Calculated properties

Crystal, Space group, System, Method, Remark, Result, observed
amorphous CoNb (atomic ratio Co:Nb = 90:10), -, -, r2SCAN, a learned potential made the glass, mass density ρ_m 8.910 g/cm3; mean coordination number 12.575; average distance between bonded atoms 2.548 Å; formation energy 0.093 eV/atom, -
PdTe on Si(110), -, -, r2SCAN with HSE06 band edges, this method failed its lab check, Schottky barrier Φ_n 0.57 eV; Schottky barrier Φ_p 0.55 eV, -
SiSeS, P2₁/c, "Hᵢ defect, in the growth that favours it most", r2SCAN+rVV10 with HSE06 band edges, -, energy of formation for net charge +1 with the electron chemical potential at the VBM 0.04 eV; energy of formation for net charge 0 with the electron chemical potential at the VBM 2.52 eV; energy of formation for net charge -1 with the electron chemical potential at the VBM 3.94 eV, -
Fe₂₅Ba₆S₂₇, P4̄m2, -, r2SCAN shifted to the HSE06 gap, -, calculated onset–gap separation (E_onset − E_gap) 0.13 eV; absorption threshold for vertical transitions at α = 10 μm⁻¹ 1.15 eV; direct optical absorption coefficient α at λ = 589 nm 37 per μm; limiting efficiency of a 0.5-micrometre-thick solar cell based on the direct absorption spectrum 26.7 %, -
ordered Zr₂Si₀.₅Sn₀.₅, I422, -, mBEEF, -, calculated bandgap 0.00 eV, -
Zn2LaS3, P-3m1, -, r2SCAN, -, lowest Γ-point phonon frequency excluding acoustic modes (imaginary reported as negative) -37.98 cm-1, -
RbLiPbO3, P21/m, (100) surface, r2SCAN+rVV10, -, γ_surf 0.56 J m⁻², -
α-tetraphosphorus tetrasulfide, -, -, r2SCAN+rVV10, -, ΔH_f -0.16 eV/atom, P4S4 (phase not stated): formation enthalpy = -170.5 kJ/mol (298 K)
IrRhCr, I4mm, -, r2SCAN, -, magnetization M 0.00 μB per atom, -
CeLi₂F₆, P3̄1m, -, r2SCAN shifted to the HSE06 gap, -, static index of refraction (electronic only) 1.57; high-frequency dielectric constant 2.47; n(589 nm) 1.59; long-wavelength refractive-index anisotropy 0.018; 589 nm birefringence 0.020; Abbe's number 39, -
AlSr, P6₃/mmc, -, r2SCAN+rVV10, -, calculated bandgap 0.00 eV, -
Au₂Ca₂Ba, Cmc2₁, "neutral Vac(Ca) defect (4-fold site), 30-atom cell", PBEsol, -, electronic density of states near the Fermi level (within about 0.4 eV) 0.733 states/eV per atom, -
ZnHgP₂O₇, C2, -, r2SCAN, -, E_hull 10 meV atom⁻¹; crystal binding energy relative to isolated atoms 4.53 eV/atom; mass per unit volume 5.68 g/cm3; formation energy with SOC -1.928 eV/atom, -
PtZrHf₂, P4/mmm, -, r2SCAN, -, product of resistivity and electron mean free path in the ab plane 11.02 10⁻¹⁶ Ω m²; c-axis resistivity–mean free path product 15.51 10⁻¹⁶ Ω m², -
HfCuKSeS₂, Cmcm, -, r2SCAN, -, "m_h* along a 0.26 mₑ; c-axis hole mass m_h,c 0.72 mₑ", -
Sn₂Pd₄LaSr, P6̄m2, -, r2SCAN, -, CIELAB lightness L* 68; a* value 2; colour coordinate b* 3; CIELAB chroma C* 3, -
Ga₃Al₃InP₄Sb₃, Cm, -, r2SCAN, -, directional harmonic mean hole mass ⟨1/m_h*⟩⁻¹ 0.311 mₑ; maximum zone-centre vibrational frequency of the computational cell 424.9 cm-1; mixing energy relative to InGa₆P₄Sb₃ and InAl₆P₄Sb₃ in the Cm structure 2.026 meV atom⁻¹, -
In3Ti3AlAs7, R3m, -, HSE06, -, max. atomic spin moment m_s 1.243 μB, -
SnHfFe₂O₆, P1, -, r2SCAN+U, -, "linear pressure coefficient of E_g 14.1 meV/GPa; calculated change in band gap per unit volumetric strain -2.62 eV; calculated direct band gap deformation potential ∂E_g,dir/∂ln V -3.44 eV; volume scaling exponent of the magnetic moment 0.08; incompressibility K 186 GPa", -
Y4Mg3Mn2, P2/m, -, r2SCAN, -, G 25.3 GPa; E-modulus 63.5 GPa; Poisson's ratio (μ) 0.26; mass per unit volume 3.86 g/cm3; incompressibility K 43.1 GPa; Ranganathan–Ostoja-Starzewski anisotropy index 0.40, -
W₂K₄OCl₁₀, I4/mmm, -, HSE06, -, high-frequency dielectric constant 3.46; n 1.86; birefringence δ 0.451; reflectance in the transparent region below the gap 0.091; electronic polarizability volume 47.0 Å³ per formula unit, -
Sc₂HCl₂, C2/m, -, r2SCAN, -, mass per unit volume 2.81 g/cm3; decomposition energy (negative if stable) 1 meV atom⁻¹; crystal binding energy relative to isolated atoms 4.20 eV/atom; DOS at E_F 0.35 per eV per atom, -
MgSe₂(100)/Ag₂O(100) interface, -, -, r2SCAN+rVV10, -, interfacial work of separation 1.33 J m⁻²; closest atomic contact across the interface 1.99 Å; interface dipole Δ 0.00982 eV, -
Zr₆C₅, C2/m, anion: C, r2SCAN, -, hydrolysis energy (forming CH₄) -2.68 eV per H₂O, -
Sn₃GaAg₄Sr₂, P4̄m2, -, r2SCAN, -, Ga quadrupolar coupling constant C_Q (absolute value) 17.6 MHz; highest pure quadrupole resonance frequency of gallium 8.78 MHz, -
ErPbCsBr₆, P312, -, r2SCAN+rVV10, -, energy separation ΔE to the next valence band 0.54 eV, -
InN(112̄0)/CrN(100) interface, -, -, r2SCAN+rVV10, -, interfacial work of separation 1.66 J m⁻²; closest atomic contact across the interface 2.07 Å; interface dipole Δ 0.53 eV, -
TaRuZnO₆, P4₂nm, -, r2SCAN and HSE06, signs depend on the cell's orientation, piezoelectric charge coefficient d15 5.8 pC/N; piezoelectric charge coefficient d31 2.9 pC/N; piezoelectric charge coefficient d33 -3.4 pC/N, -
C₁₄H₁₃BrO₄, P1̄, -, r2SCAN+rVV10, -, electron density-of-states effective mass 6.6 mₑ; effective density of states in the conduction band at room temperature 4.3e+20 per cm³; energy distance from the lowest conduction band to the next 0.07 eV; m_h 7.1 mₑ; density-of-states mass m_d* for holes 8.9 mₑ; effective density of states in the valence band at room temperature 6.7e+20 per cm³, -
Ti₂NiS₄, Fd3̄m, -, r2SCAN, -, minimum Ni–S interatomic distance 2.17 Å; minimum Ti–S interatomic distance 2.44 Å, -
BiSr₂PoO₆, P2₁/c, -, r2SCAN, -, plasma energy 2.95 eV; √⟨v_F²⟩ 5.87 ×10⁵ m/s; product of resistivity and mean free path 33.8 ×10⁻¹⁶ Ω m²; minimum plasma energy ħω_p 2.86 eV; highest plasma frequency ω_p in any direction 3.00 eV; resistivity scaling figure of merit ρλ for the best axis 32.5 ×10⁻¹⁶ Ω m², -
Li4WO5, P-1, at 300 K, r2SCAN, -, frequency ω at which the normalized cumulative κ_L reaches 50% 57 cm-1; frequency ω at which the normalized cumulative κ_L reaches 90% 321 cm-1, -